Calculated properties

Within HSE06, CdInPS (space group R3m) is found to have a unit cell volume (hexagonal axes) of 307.6 Å³ and a number of atoms in the cell of 12.

Ag6PdF12 (space group R-3) was studied in r²SCAN, where its unit cell volume (hexagonal axes) equals 835.6 Å³ and its number of formula units Z equals 3.